Simulation summary

We ran DFT-PBEsol on Al₄NiRhRu₂ (Pmm2) (-3% strain applied along the [100] axis) and found that its resistivity ρ at 300 K is 5.4 uOhm cm.

We ran DFT (r2SCAN) on Y5MgAu4 (P4/mmm) and found that its enthalpy of formation is -0.76 eV per atom.

When Sn₅Y (Pmmn) is calculated with DFT (r2SCAN), the width of the energy range where the principal components of Re ε differ in sign is 0.00 eV and the avg. Im ε_inter for λ from 800 to 2500 nm is 77.

We ran r2SCAN with spin–orbit coupling on free holes in scheelite-type WCaO₄ and found that its absolute Seebeck coefficient S(T = 600 K) at doping level N = 1e+18 cm⁻³ is 809 μV K⁻¹, its absolute Seebeck coefficient S(T = 600 K) at doping level N = 1e+19 cm⁻³ is 610 μV K⁻¹, its absolute Seebeck coefficient S(T = 600 K) at doping level N = 1e+20 cm⁻³ is 413 μV K⁻¹ and its absolute Seebeck coefficient S(T = 600 K) at doping level N = 1e+21 cm⁻³ is 222 μV K⁻¹.

When LiSiS2 (P2/m) is calculated with hybrid DFT (HSE06), the calculated minimum direct energy gap is 2.92 eV and the calculated E_g^SOC is 2.92 eV.

We ran OFR2 on V₂LaB₂ (I4/mmm) and found that its density of states N(E) averaged over approximately E_F ± 0.2 eV is 0.813 states/eV per atom.

We ran MACE-MPA-0 (machine-learned potential) on CdMg₅S₂Se₄ (P1) and found that its mean atomic volume is 26.3 Å³ per atom.

When Pd₃MgAs₂ (C2/m) is calculated with DFT (r2SCAN), the (ρλ)_max (worst transport axis) is 41.9 ×10⁻¹⁶ Ω m².

We ran DFT (r2SCAN) on SnAlPt₂Ca (P4/nmm) and found that its EFG V_zz (Ca) is 1.48 ×10²¹ V/m², its η_Q(Ca) is 0.00, its Ca NQCC (absolute value) is 1.46 MHz, its highest Ca NQR frequency is 0.313 MHz, its EFG V_zz (Al) is -0.60 ×10²¹ V/m² and its η_Q(Al) is 0.00.

When Ru₅Zr₂B₂Sb (P4/mbm) is calculated with DFT (r2SCAN), the Bader partial charge averaged over Zr sites is 1.71 e, the Bader partial charge averaged over Ru sites is -0.60 e, the Bader partial charge averaged over B sites is -0.35 e and the Bader partial charge averaged over Sb sites is 0.26 e.

When K2Na2Sb2F10·3H2O (Cmcm) is calculated with DFT (r2SCAN), the DOS effective mass m_d* of the conduction band is 2.2 m₀, the effective density of states for electrons at T = 300 K is 8.4e+19 per cm³, the gap to the next-higher conduction band is 0.00 eV, the hole effective mass is 9.0 m₀, the hole DOS effective mass is 11 m₀ and the N_V (300 K) is 9.7e+20 per cm³.

We ran DFT (r2SCAN) on Sn₂CoBa₃O₉ (P3̄m1) and found that its asymptotic Curie temperature is -261 K.

When Bi2PoTeSe (P2/m) is calculated with r2SCAN+D4, the theoretical density is 8.17 g/cc and the formation energy ΔE_cp relative to the most competing phases is -5 meV atom⁻¹.

We ran DFT (r2SCAN) on SnCuF₆ (P1̄) and found that its minimum optical phonon frequency ω_min at the Γ point (imaginary modes negative) is 110.4 1/cm.

We ran DFT (r2SCAN) on Sn₃Pt₄LaSr₂ (P4̄m2) and found that its La NQCC (absolute value) is 95.9 MHz and its highest La NQR frequency is 20.6 MHz.

We ran DFT (r2SCAN) on PdNbP (Pnma) and found that its ε_1 at 633 nm is 4.9 and its ε_2 at 633 nm is 20.

We ran DFT (r2SCAN) on La₂CN₃Cl (Cmmm) (evaluated at temperature T = 600 K) and found that its median v_g (heat carriers, highest-κ direction) is 1.9 km s⁻¹.

When Sr₄GeBi (C2/c) is calculated with DFT (r2SCAN), the EFG V_zz (Ge) is 12.9 ×10²¹ V/m², the η_Q(Ge) is 0.20, the Ge NQCC (absolute value) is 61.2 MHz, the highest Ge NQR frequency is 10.2 MHz, the EFG V_zz (Bi) is 15.7 ×10²¹ V/m² and the η_Q(Bi) is 0.88.

We ran DFT (r2SCAN) on thiospinel Co₂NiS₄ and found that its EFG V_zz (Ni) is 0.00 ×10²¹ V/m², its EFG V_zz (Co) is -3.03 ×10²¹ V/m², its η_Q(Co) is 0.00, its Co NQCC (absolute value) is 30.7 MHz, its highest Co NQR frequency is 6.59 MHz and its EFG V_zz (S) is 0.36 ×10²¹ V/m².

We ran DFT (r2SCAN) on Ga₄CuPd₃Ba₂ (P4̄m2) and found that its bare intraband plasma frequency ħω_p is 4.54 eV, its lowest unscreened intraband plasma energy over electric-field directions is 3.26 eV, its energy of the lowest plasmon mode is 11.22 eV, its plasmonic quality factor −ε_1/ε_2 at 633 nm is 0.73, its solar absorptance α_s (opaque) is 32 % and its daylight transmission at 10 nm thickness is 34 %.

When PaSrNa₂F₈ (I4̄m2) is calculated with DFT (r2SCAN), the distance between the nearest protactinium and fluorine atoms is 2.31 Å, the distance between the nearest sodium and fluorine atoms is 2.46 Å and the distance between the nearest strontium and fluorine atoms is 2.47 Å.

When free holes in Bi₂Mg₂Ca (P3̄m1) is calculated with HSE06 with spin–orbit coupling, the largest ratio of power factor to scattering time at 300 K is 3.1 ×10¹⁰ W/(m K² s), the largest ratio of power factor to scattering time at 600 K is 10 ×10¹⁰ W/(m K² s) and the largest ratio of power factor to scattering time at 900 K is 19 ×10¹⁰ W/(m K² s).

We ran DFT (r2SCAN) on YCaF₅ (C2/c) and found that its electron effective mass perpendicular to the bc plane is 1.4 m₀, its m_e* along b is 2.5 m₀ and its conduction-band effective mass along c is 3.9 m₀.

When BaPbCr2O8 (C2/m) is calculated with DFT (r2SCAN), the energy above the convex hull is 55 meV atom⁻¹, the cohesive energy is 5.00 eV per atom, the theoretical density is 4.64 g/cc and the energy of formation including the spin-orbit interaction is -2.089 eV per atom.

When Cu₃Y₇Te₁₂ (P1) is calculated with r2SCAN+rVV10 shifted to the HSE06 gap, the refractive index at 589 nm in a direction 29° from the b axis is 3.96, the 589 nm refractive index along an indicatrix axis inclined at 60° to a is 4.02 and the n (λ = 589 nm, E nearly ⊥ ab) is 4.37.

When ZnTiO₃(0001) [R3̄] on top of MoS₂(0001) [P6₃/mmc] is calculated with r2SCAN+rVV10, the interfacial work of separation is 0.534 J m⁻², the shortest interfacial contact distance is 2.60 Å and the dipole potential step across the interface is 0.566 eV.

When VZnMg₁₄O₁₆ (Pmmm) is calculated with r2SCAN+U and HSE06, the high-frequency dielectric constant is 3.17, the ε_ion is 7.10, the n is 1.78, the double refraction is 0.015, the reflectance R (hν < E_g) is 0.079 and the electronic polarizability volume is 30.1 Å³ per formula unit.

We ran revPBE on DyCuGe (P63mc) and found that its mean atomic volume is 19.5 Å³ per atom.

We ran DFT (r2SCAN) on Ca(HSeO₃)₂·H₂O (P1̄) and found that its enthalpy of formation is -1.35 eV per atom.

When NiMgP (P6̄m2) is calculated with optB88-vdW, the enthalpy of formation is -0.56 eV per atom.

When Zn₃Au₄Nb (P4/mmm) is calculated with DFT (r2SCAN), the plasma frequency is 6.71 eV, the root mean square (RMS) electron velocity on the Fermi surface is 8.86 ×10⁵ m/s, the interconnect figure of merit ρλ is 10.1 ×10⁻¹⁶ Ω m², the ħω_p,min is 5.04 eV, the Drude plasma energy (maximum over directions) is 7.41 eV and the product of resistivity and electron mean free path along the most favourable axis is 8.33 ×10⁻¹⁶ Ω m².

When BiGa₂Au₂ (I4/mmm) is calculated with DFT (r2SCAN), the enthalpy of formation is -0.08 eV per atom.